At the r²SCAN level, GaGd3O6 in Cmc2_1 shows a S_vib(50 K) of 16 J/(mol K), a S_vib(100 K) of 59 J/(mol K), a S_vib(200 K) of 148 J/(mol K), a S_vib(298 K) of 221 J/(mol K), a S_vib(600 K) of 376 J/(mol K) and a S_vib(1000 K) of 498 J/(mol K).